PBEsol gives iron monoboride (FeB) [Cmcm, no. 63] a total magnetic moment per formula unit of 1.12 μB.
r²SCAN gives ScHf2Co [Cmcm, no. 63] a total moment μ_tot of 0.4 μB per formula unit.
r²SCAN gives Al4Ge2O8(OH)F3 [Pc, no. 7] a total magnetic moment per formula unit of 0.00 μB.
SCAN gives Hf2CrN3 [Immm] (remark: another spin order may be lower) a total magnetic moment of 2.54 μB per formula unit.
r2SCAN+rVV10 gives Zn3Al2Ge3As8 [I-43m] a net moment m per formula unit of 0.00 Bohr magnetons.
PBEsol predicts that CoCu [P3m1, no. 156] has a total magnetic moment per formula unit of 1.55 μB.
r²SCAN gives ScVCu4Al2 [P4/mmm, no. 123] a magnetic moment of 0.00 μB per formula unit.
HSE06 gives Mg8Sr3Er [P-4m2] (remark: another spin order may be lower) a net moment m per formula unit of 2.18 Bohr magnetons.
r²SCAN predicts that YAsO3 [Pnma, no. 62] has a magnetic moment per formula unit of 0.00 μB.
r²SCAN gives barium nickel tantalate (Ba3NiTa2O9) [P-3m1, no. 164] a total spin moment of 0.00 μB/formula unit.
r2SCANh gives Mg7HgZn4O12 [P3m1, no. 156] a total spin moment per formula unit of 0.00 μB.
r²SCAN predicts that PaIn [P-6m2, no. 187] has a total spin moment per formula unit of 0.00 μB.